DFT results

With PET-MAD-S 1.6 (machine-learned potential), we obtain for ordered Mg0.625Cd0.375S [P-4] a conventional cell volume of 377.9 Å³, a number of atoms in the cell of 16 and a volume per atom of 23.62 Å³.

With rVV10, we obtain for SnTe2 [P63/mmc] a conventional cell volume of 199.3 Å³ and a number of formula units Z of 2.

Calculations on PrSeF [P4/nmm] with r2SCAN+rVV10 yield a conventional cell volume (Z = 2) of 118.3 Å³ and a volume per atom of 19.72 Å³.

With r2SCAN meta-GGA, we obtain for VTiN2 [C2/c] a conventional cell volume (Z = 4) of 148.5 Å³ and a volume per atom of 9.280 Å³.

With PET-OMAD-S (machine-learned potential), we obtain for Pd6SiGe2 [P-6] a conventional cell volume of 130.4 Å³ and a number of formula units Z of 1.

Calculations on CuTa3 [Pm-3n] with EAM (force field) yield a conventional cell volume (8 atoms) of 135.3 Å³ and a volume per atom of 16.91 Å³.

Calculations on Cu2Te [C2/m] with r2SCAN+D3(BJ) yield a conventional cell volume of 220.7 Å³, a number of formula units Z of 4 and a volume per atom of 18.39 Å³.

With DFT (PBEsol), we obtain for Ca7Pd2Au2 [Imm2] a conventional cell volume (22 atoms) of 589.5 Å³.